Sc6Sn2O, (0001) slab, thickness t ≈ 10 Å (ordered-cell indices), Al substitution at the outermost Sc sites by optB88-vdW -> work function 4.18 eV
tetragonal PuIr2Si2 (P4/nmm) by DFT (r2SCAN) -> Bader volume averaged over Pu sites 18.9 Å3, Bader volume averaged over Ir sites 22.3 Å3, Bader volume averaged over Si sites 10.3 Å3
monoclinic CsKHgCl4 (P21/m) by r²SCAN+rVV10 -> energy above the convex hull 37 meV per atom, cohesive energy of the solid 2.79 eV/atom, density 3.74 g cm⁻³, E_form (SOC) -1.690 eV/atom
trigonal Ba3SeS2 (P-3m1), 300 K by r²SCAN+rVV10 -> phonon thermal conductivity 4.9 W/mK, lattice contribution to thermal conductivity in the isotopically pure limit 4.9 W/mK, lattice thermal conductivity κL for 100 nm grains 3.1 W/mK, phonon thermal diffusivity 4.1 mm²/s, volumetric specific heat at constant volume 1.19 MJ/(m³ K), heat-capacity-weighted relative anharmonic linewidth (% of phonon frequency) 1.8